Crystal & Space group & Theory & Remark & Result \\
\hline
Ir$_{4}$RbSb$_{2}$ & Cmmm, orthorhombic & r²SCAN+rVV10 & - & cell volume 314.2 Å³; number of formula units Z 2 \\
Ag$_{2}$LaSi$_{2}$Sr & P$\bar{3}$m1, trigonal & SevenNet-0 (machine-learned potential) & - & cell volume 148.1 Å³; number of formula units Z 1 \\
Co$_{12}$InN$_{3}$Zn$_{3}$ & R3m, rhombohedral & r2SCAN & - & cell volume (hexagonal axes, 57 atoms) 617.3 Å³; volume per atom 10.83 Å³ \\
K2In3 & I4/mmm & r²SCAN+rVV10 & - & cell volume (Z = 4) 700.0 Å³ \\
IrLiSn$_{2}$ & P$\bar{3}$m1, trigonal & r²SCAN+rVV10 & - & cell volume 83.00 Å³; number of atoms in the cell 4 \\
AsNb$_{2}$P & Imm2, orthorhombic & MACE-MPA-0 (machine-learned potential) & - & cell volume 132.0 Å³; number of formula units Z 2; volume per atom 16.50 Å³ \\
AuMgSr$_{2}$ & R3m, rhombohedral & HSE06 & - & cell volume (hexagonal axes, 12 atoms) 455.9 Å³; volume per atom 38.00 Å³ \\
KNO$_{2}$Ti$_{2}$ & P6$_{3}$/mmc, hexagonal & r2SCAN & - & cell volume 135.4 Å³; number of atoms in the cell 12 \\
AlNi$_{5}$P & P4/mmm, tetragonal & r2SCAN & - & cell volume (7 atoms) 78.40 Å³ \\
Zn2Sn2SbP3 & C2 & r2SCAN & - & cell volume 393.4 Å³; number of formula units Z 2 \\
Pb$_{7}$Se$_{8}$Sn & Fm$\bar{3}$m, cubic & HSE06 & - & cell volume 1862 Å³; number of atoms in the cell 64 \\
P$_{2}$Se$_{5}$ & P2$_{1}$/c, monoclinic & BLYP & it relaxed far from the starting structure & cell volume 4587 Å³; number of formula units Z 4 \\
KLiTa2O6 & R3m & PBE & - & cell volume (hexagonal axes) 387.3 Å³; number of atoms in the cell 30 \\
H$_{4}$V & Cccm, orthorhombic & rev-vdW-DF2 & - & cell volume (Z = 4) 109.5 Å³; volume per atom 5.473 Å³ \\
kesterite-type Ag$_{2}$GeS$_{4}$Zn & - & r²SCAN+rVV10 & - & cell volume (16 atoms) 338.2 Å³ \\
wurtzite SZn & P6$_{3}$mc, hexagonal & r2SCAN & - & cell volume (Z = 2) 78.27 Å³ \\
Hg$_{2}$Te$_{3}$Zn & Cc, monoclinic & r²SCAN+rVV10 & - & cell volume (Z = 4) 775.2 Å³; volume per atom 32.30 Å³ \\
Al$_{2}$Ga$_{2}$Ru$_{4}$Si & I4/mmm, tetragonal & r2SCAN & - & cell volume (18 atoms) 238.3 Å³ \\
Cl$_{6}$NS$_{2}$Sb & Immm, orthorhombic & rev-vdW-DF2 & - & cell volume 512.6 Å³; number of atoms in the cell 20; volume per atom 25.63 Å³ \\
rock-salt SnTe & Fm$\bar{3}$m, cubic & LDA & - & cell volume 244.2 Å³; number of atoms in the cell 8 \\
ordered InAs$_{0.75}$P$_{0.25}$ & P$\bar{4}$3m, cubic & PBE & - & cell volume (8 atoms) 230.4 Å³ \\
In$_{4}$ScY$_{3}$ & P4/mmm, tetragonal & r2SCAN & - & cell volume (Z = 1) 203.3 Å³; volume per atom 25.42 Å³ \\
CaCoO$_{3}$ & P2$_{1}$/c, monoclinic & r²SCAN+U & - & cell volume 213.6 Å³; number of atoms in the cell 20 \\
In2AsSb & P3m1 & PBEsol & - & cell volume (4 atoms) 125.4 Å³ \\
As$_{2}$Ba$_{3}$ & P$\bar{3}$m1, trigonal & PBEsol & - & cell volume 182.7 Å³; number of atoms in the cell 5 \\
Ac$_{3}$Cr$_{2}$LiO$_{9}$ & C2, monoclinic & r²SCAN+U & - & cell volume (30 atoms) 360.9 Å³; volume per atom 12.03 Å³ \\
Ti5Si3 & P63/mcm & HSE06+D3 & - & cell volume (Z = 2) 229.9 Å³; volume per atom 14.37 Å³ \\
I-Cu$_{2}$Se$_{4}$W & - & r2SCAN & - & cell volume 347.3 Å³; number of formula units Z 2 \\
Ga$_{2}$SrYZn$_{2}$ & P$\bar{3}$m1, trigonal & PBEsol & - & cell volume 130.0 Å³; number of atoms in the cell 6; volume per atom 21.67 Å³ \\
delafossite LuAgO2 & R-3m & PBEsol & - & cell volume (hexagonal axes, 12 atoms) 184.2 Å³ \\
Na4Pt4AgSn & C2 & r2SCAN & - & cell volume 428.2 Å³; number of atoms in the cell 20 \\
CNNb$_{2}$ & P4/mmm, tetragonal & PET-OMat-S (machine-learned potential) & - & cell volume 44.99 Å³; number of formula units Z 1; volume per atom 11.25 Å³ \\